Computed values

| Formula | Symmetry | Theory | Remark | Result |
|---|---|---|---|---|
| Cd4S3Se | Pm | CHGNet 0.3.0+D3(BJ) (machine-learned potential) | - | volume of the conventional unit cell 209.1 Å³; number of formula units Z 1 |
| PdCu2 | I4/mmm, no. 139 | HSE06 hybrid DFT | - | conventional cell volume (6 atoms) 78.06 Å³; volume per atom 13.01 Å³ |
| In2GaNAs2 | P3m1, no. 156 | PET-OMAD-S (machine-learned potential) | - | cell volume V (Z = 1) 130.6 Å³ |
| Ni5Cu4 | P-3m1, no. 164 | r2SCAN meta-GGA | - | unit cell volume (9 atoms) 98.01 Å³ |
| Na6PdI8 | Fm-3m, no. 225 | r2SCAN meta-GGA | - | cell volume V 2093 Å³; number of formula units Z 4; volume per atom 34.88 Å³ |
| Mg2Ag5In | Pbam, no. 55 | r2SCAN meta-GGA | - | unit cell volume 290.6 Å³; number of atoms in the cell 16; volume per atom 18.16 Å³ |
| Na3AlAsP | C2/m, no. 12 | PET-OMAD-S+D3(BJ) (machine-learned potential) | doubtful: it relaxed to a cell whose proportions differ from the given one's by over 8% | unit cell volume 506.1 Å³; number of formula units Z 4 |
| Al3B2P5 | I-4m2, no. 119 | PET-MAD-S 1.6 (machine-learned potential) | - | conventional cell volume (Z = 2) 333.6 Å³ |
| LaCuO3 | R-3c, no. 167 | r2SCAN+D3(BJ) | - | volume of the unit cell (hexagonal axes) 339.8 Å³; number of formula units Z 6 |
| Cd2SeTe | R-3m, no. 166 | DFT (PBEsol) | - | unit-cell volume (hexagonal axes) 296.2 Å³; number of atoms in the cell 12 |
| NaF | F-43m | r2SCAN+rVV10 | - | cell volume V (8 atoms) 127.0 Å³ |
| Na5TlSe4 | P2_1/m, no. 11 | r2SCAN+rVV10 | - | unit cell volume (Z = 2) 519.4 Å³; volume per atom 25.97 Å³ |